Simulation summary

According to r2SCAN+rVV10, I4/mmm Pt2Si(112) on R3m MoS2(0001) has a shortest distance across of 2.44 Å and an interface dipole of 0.42 eV.
At the r2SCAN+U level, Sr2MnAlO6 (Fm-3m) shows a formation energy of -2.8 eV per atom.
At the r2SCAN with spin–orbit coupling level, mobile electrons in Na3LiP2O7 (#20) shows a highest power factor over relaxation time (300 K) of 3.1 ×10¹⁰ W/(m K² s), a highest power factor over relaxation time (600 K) of 8.6 ×10¹⁰ W/(m K² s) and a highest power factor over relaxation time (900 K) of 16 ×10¹⁰ W/(m K² s).
According to DFT (LDA), a film with its surfaces parallel to the (001) planes of BaSr (ca. 10 Å thick) has a density of states within about 0.2 eV of the Fermi level of 1.409 states/eV per atom.
According to EV93, CuCNSe (#160) has a hole mass (harmonic mean over directions) of 0.575 m_e.
According to DFT (r2SCAN), HfCrCo (Imma) has a field gradient Vzz (Hf) of -6.71 ×10²¹ V/m², a field gradient's asymmetry (Hf) of 0.44, a quadrupole coupling size (Hf) of 547 MHz, a highest NQR line (Hf) of 115 MHz, a field gradient Vzz (Cr) of 3.27 ×10²¹ V/m² and a field gradient's asymmetry (Cr) of 0.90.
At the r2SCAN+rVV10 level, Pd3In2Bi2 (#166) shows a bulk modulus of 62 GPa.
At the r2SCAN+rVV10 level, RbAs2S4 (#2) shows a bulk modulus of 17 GPa.
At the DFT (r2SCAN) level, HfTa3Mn8 (#156) shows a formation energy of -0.1 eV per atom.
According to DFT (r2SCAN), Ti2TaCu (P4/mmm) has an interband ε2 (3 eV) of 14 and an interband ε2 (5 eV) of 13.
According to DFT (r2SCAN), Sc4AuIn3 (#123) has a states at Fermi level with spin-orbit coupling of 0.67 per eV per atom.
At the hybrid DFT (HSE06) level, Au3NbSe4 (#215) shows an elastic constant C44 of 14.11 GPa, a Poisson's ratio (Hill average) of 0.268, a longitudinal speed of sound in a polycrystal of 2.767 km/s, a transverse speed of sound in a polycrystal of 1.558 km/s and an elastic Debye temperature of 169.3 K.
According to r2SCAN and r2SCAN+rVV10, YAuTe2 (#8) has a highest polar longitudinal frequency of 189 cm-1.
According to r2SCAN+rVV10, Ba2RhAuAs2 (#187) has a log moment slope with log volume of 0.47 and a hydrostatic bulk modulus of 66.4 GPa.
At the DFT (r2SCAN) level, the M'-lutetium tantalate(11-1) surface (#13) (top layer O, then O, O and TaO) shows a filled surface states above valence top of 0.35 eV and a tensile surface stress averaged over directions of 2.9 N/m.
At the DFT (r2SCAN) level, NiCo2Ir2ZnGa2 (#99) shows a net magnetic moment of 0.4 μB per atom.
At the DFT (r2SCAN) level, SrCe2PN5 (I4/mcm) shows a gap slope with pressure of 9.7 meV/GPa, a theoretical gap slope with log volume of -1.52 eV, a theoretical least direct gap slope with log volume of -1.68 eV and a hydrostatic bulk modulus of 157 GPa.
At the derived from AMSET without the carriers' screening of phonons (r2SCAN's bands fitted to HSE06's, with spin-orbit coupling), and from the phonons' Boltzmann equation (r2SCAN+rVV10) level, ZrSe2 (zirconium diselenide) (#164) shows a peak figure of merit with holes at 600 K for the lattice scaled from 300 K of 0.103.
At the DFT (r2SCAN) level, AgCd2GaTe4 (#121) (+1% (001) biaxial strain, out-of-plane dimension fixed) shows an energy relative to the unstrained cell of 1.854 meV/atom and a mean in-plane stress, positive in tension of 0.877 GPa.
At the DFT (r2SCAN) level, a neutral N vacancy in Sc2GaN (R-3m) (N-rich) shows a unrelaxed formation energy of 5.13 eV and a change of net moment of 0.0 μB.
According to hybrid DFT (HSE06), amorphous Ge17Ga14As9Se31.2Te28.8 (remark: a learned potential made the glass) has a theoretical gap without tail states of 1.680 eV.
At the hybrid DFT (HSE06) level, calcium at the lanthanum position (CaLa) (19-fold site) in La2Ti2SiO9 (#12) (1 of 4 replaced) (remark: doubtful: it includes the strain energy of another functional's geometry) shows a substitution energy of 4.4 eV.
At the r2SCAN with HSE06 band edges level, Al on N's site in ScAlN2 (Pmc21) (site 2a at 0 0.18 0.56, in the growth that favours it most) (remark: further charges may be stable) shows a formation energy with Fermi level in mid gap of 3.01 eV.
According to DFT (r2SCAN), CuNpTiS4 (#74) has a theoretical band gap with spin-orbit coupling of 0.00 eV.